Simulation summary

CS2 in P42/mnm, at 4 GPa by HSE06+BSE -> binding energy of the lowest direct exciton 1.086 eV, energy of the lowest bright exciton 2.242 eV